Computed values

CsAuO (space group I4/mmm) by r2SCAN+rVV10 → highest phonon frequency 568 cm-1, highest longitudinal phonon frequency at gamma 568 cm-1, mean phonon frequency 190 cm-1, Debye temperature of the mean phonon frequency 365 K, widest phonon gap 173 cm-1, zero point energy 35.4 meV/atom
tetragonal DyMgSn (space group I4/mmm, #139) by r2SCAN meta-GGA → highest phonon frequency 289 cm-1, mean phonon frequency 139 cm-1, Debye temperature of the mean phonon frequency 268 K, widest phonon gap 0 cm-1, zero point energy 25.9 meV/atom, isochoric specific heat at 298 K 0.234 J/(g K)
BiN2F3 (space group P21/m) by r2SCAN+rVV10 → highest phonon frequency 2406 cm-1